mBEEF gives orthorhombic ordered Mg0.5Hg0.5S in Pmn2_1, orthorhombic a volume of the conventional unit cell (8 atoms) of 194.1 Å³ and a volume per atom of 24.26 Å³.
DFT-LDA gives trigonal Al4As3In2Sb3 in P3m1, trigonal a conventional cell volume (Z = 1) of 325.0 Å³.
r2SCAN meta-GGA gives cubic AlMo in Fd-3m, cubic a cell volume (Z = 8) of 238.2 Å³.
DFT (PBEsol) predicts that cubic AgCo4MnTe8 in F-43m, cubic has a conventional cell volume (Z = 4) of 1248 Å³ and a volume per atom of 22.28 Å³.
r2SCAN+D3(BJ) gives Ba3Ga2WO9 in P-3m1 a unit cell volume of 192.0 Å³ and a number of formula units Z of 1.
PET-OMat-S (machine-learned potential) gives cubic CeS2 in Fm-3m, cubic a unit-cell volume of 282.3 Å³, a number of atoms in the cell of 12 and a volume per atom of 23.53 Å³.
vdW-DF-cx gives tetragonal NiPd4 in I4/mmm, tetragonal a cell volume V of 138.7 Å³, a number of formula units Z of 2 and a volume per atom of 13.87 Å³.
r2SCAN+rVV10 predicts that trigonal GeMoSi in P3_212, trigonal has a unit cell volume of 127.2 Å³, a number of atoms in the cell of 9 and a volume per atom of 14.14 Å³.
vdW-DF2 predicts that rhombohedral Pb2S5Te2Zn5 in R3m, rhombohedral has a cell volume V (hexagonal axes) of 1214 Å³ and a number of atoms in the cell of 42.
HSE06 hybrid DFT gives tetragonal HfTe4 in P4/mcc, tetragonal a unit-cell volume (Z = 2) of 317.6 Å³.
r2SCAN meta-GGA gives BaPtSe2 in P4/mbm a conventional cell volume (Z = 2) of 207.9 Å³.
DFT (PBEsol) gives orthorhombic HfIn in Pnma, orthorhombic a volume of the unit cell (Z = 4) of 175.1 Å³.
PET-OMat-S (machine-learned potential) gives monoclinic AgNi3Ru2 in Pm, monoclinic a volume of the conventional unit cell of 78.60 Å³, a number of atoms in the cell of 6 and a volume per atom of 13.10 Å³.
HISS predicts that Ba4MgAl in P4/mmm has a unit cell volume (Z = 1) of 289.7 Å³.
r2SCAN meta-GGA predicts that orthorhombic AgCNS in Pnnm has a unit-cell volume (16 atoms) of 320.6 Å³ and a volume per atom of 20.04 Å³.
DFT (PBEsol) predicts that monoclinic O3Sc2 in C2/m, monoclinic has a unit cell volume (Z = 4) of 237.1 Å³ and a volume per atom of 11.86 Å³.